Simulation summary

Compound  Symmetry  Case  Method  Remark  Result  experimental value
C6H4BrNO  P21/c  at 6 GPa  r²SCAN+D3(BJ)  doubtful  harmonic mean of the directional hole effective masses 8.757 m_e  -
TiZrSe₂Te₂  P3m1  P = 1.5 GPa  PBEsol+DMFT  -  maximum dynamically screened moment of a d shell in the paramagnetic state 0.078 μB; max. instantaneous d moment 1.502 μB; effective mass enhancement 1.091  -
AgAuIn2O4  P-6m2  -  DFT (r2SCAN)  -  interband part of Im ε(ω) at a photon energy of 0.5 eV 0.00; interband part of Im ε(ω) at a photon energy of 0.75 eV 0.00; interband part of Im ε(ω) at a photon energy of 1 eV 0.00; interband part of Im ε(ω) at a photon energy of 1.25 eV 0.01; interband part of Im ε(ω) at a photon energy of 1.5 eV 0.05; interband part of Im ε(ω) at a photon energy of 2 eV 0.08  -
Zr6SnSb  Amm2  -  DFT (r2SCAN)  -  number of electrons in occupied 5s states per Sb atom 1.5; occupied Sb 5s band center relative to the Fermi level -10.38 eV; number of electrons in occupied 5p states per Sb atom 3.6; occupied Sb 5p band center relative to the Fermi level -3.85 eV  -
SrZrO₃(100) [Pm3̄m]/MgO(100) [Fm3̄m] interface  -  -  r²SCAN+rVV10  -  ideal work of separation 1.98 J m⁻²; shortest interatomic distance across the interface 2.19 angstrom; interfacial dipole shift -0.440 eV  -
InCoAgF₆  P3̄1c  -  hybrid DFT (HSE06)  -  calculated E_g^dir 3.46 eV  -
V2O5  Pnma  -  r²SCAN+rVV10  -  interlayer distance in the bulk crystal 4.52 angstrom; minimum interatomic separation between neighbouring layers 2.85 angstrom  -
Ti₁₃Zr₃  Amm2  -  DFT (r2SCAN)  -  interband part of Im ε(ω) at a photon energy of 3 eV 16; interband part of Im ε(ω) at a photon energy of 5 eV 6.0  -
ZrIrB4  Pbam  -  DFT (r2SCAN)  -  average volume of zirconium atoms by Bader partitioning 11.8 Å^3; average volume of iridium atoms by Bader partitioning 15.2 Å^3; average volume of boron atoms by Bader partitioning 7.8 Å^3  -
V₃TiO₈  P1  -  r²SCAN+U  -  number of electrons in occupied 3d states per Ti atom 1.9; centre of gravity of the occupied Ti 3d states with respect to the top of the valence band -4.82 eV; number of electrons in occupied 3d states per V atom 2.9; centre of gravity of the occupied V 3d states with respect to the top of the valence band -4.11 eV; number of electrons in occupied 2p states per O atom 4.9; centre of gravity of the occupied O 2p states with respect to the top of the valence band -4.43 eV  -
Y₂C(101̄4) [R3̄m]/AlInN₂(110) [Pmc2₁] [wurtzite (10-10)] interface  -  -  r²SCAN+rVV10  this method failed a lab check: work of separation  ideal work of separation 2.10 J m⁻²  -
CdSe  P4₂/mnm  -  PBEsol+D3  -  calculated E_g 0.57 eV  CdSe (hexagonal, P63mc): band gap 1.7 eV
BiWSbO6  C2  holes  HSE06 + SOC  -  Seebeck coefficient at 600 K and a carrier concentration of 1e+18 cm⁻³ 719 μV K⁻¹; Seebeck coefficient at 600 K and a carrier concentration of 1e+19 cm⁻³ 520 μV K⁻¹; Seebeck coefficient at 600 K and a carrier concentration of 1e+20 cm⁻³ 323 μV K⁻¹; Seebeck coefficient at 600 K and a carrier concentration of 1e+21 cm⁻³ 131 μV K⁻¹  -
CuAlSe2  P42/m  -  r²SCAN+rVV10  -  zz component of the Cu electric-field-gradient tensor in its principal axis system -10.2 ×10²¹ V/m²; (V_xx − V_yy)/V_zz at the Cu site 0.29; magnitude of the Cu quadrupole coupling constant 54.4 MHz; frequency of the uppermost Cu NQR line 27.6 MHz; zz component of the Al electric-field-gradient tensor in its principal axis system -0.53 ×10²¹ V/m²; (V_xx − V_yy)/V_zz at the Al site 0.00  -
MoTiHgO₆  P3  -  DFT (r2SCAN)  -  energy above the convex hull 71 meV atom⁻¹; E_coh 5.18 eV per atom; density 6.52 g cm⁻³; formation energy with SOC -2.084 eV per atom  -
BaGa2Si2O8  C2/c  -  DFT (r2SCAN)  -  energy above the convex hull 10 meV atom⁻¹; E_coh 5.84 eV per atom; density 3.99 g cm⁻³  -
Sc3Ru2Ag  P4/mmm  -  DFT (r2SCAN)  -  K_0 116 GPa  -
SbSeI  Pnma  -  HSE06 + SOC  -  thermopower of the undoped material at 900 K assuming DOS-proportional scattering -969 μV K⁻¹  -
LaIn3S6  P21/m  -  DFT (r2SCAN)  -  frequency of the strongest IR mode 188 cm-1; integrated IR intensity (strongest peak) 1309 km/mol; IR intensity summed over all modes 5198 km/mol; highest longitudinal-optic (LO) polar mode frequency 333 cm-1  -
Nb₃Rh contact to CdS(0001)  -  -  DFT (r2SCAN)  -  energy per unit interface area -0.18 J m⁻²  -
C(110) [Fd3̄m]/BN(110) [F4̄3m] interface  -  -  r²SCAN+rVV10  -  work of separation W_sep 7.44 J m⁻²; shortest interatomic distance across the interface 1.53 angstrom; potential step due to the interface dipole 0.83 eV  -
SrAg2AuBr8  P2/m  -  hybrid DFT (HSE06)  -  highest Br on-site moment magnitude within atom-centered spheres 0.20 μB; highest Ag on-site moment magnitude within atom-centered spheres 0.14 μB  -
AgMg(110) on Mo2C(111) (ζ-Fe2N structure)  -  -  r²SCAN+rVV10  -  ideal work of separation 2.34 J m⁻²; adhesion energy W_ad (capped at twice the metal's surface energy) 2.18 J m⁻²; wetting angle 0 degrees; equilibrium interfacial distance d_0 1.83 angstrom  -
Mo₂InLiO₈  C2/c  -  DFT (r2SCAN)  -  number of electrons in occupied 5s states per In atom 0.5; centre of gravity of the occupied In 5s states with respect to the top of the valence band -4.88 eV; number of electrons in occupied 5p states per In atom 0.7; centre of gravity of the occupied In 5p states with respect to the top of the valence band -3.38 eV; number of electrons in occupied 4d states per Mo atom 3.3; centre of gravity of the occupied Mo 4d states with respect to the top of the valence band -3.83 eV  -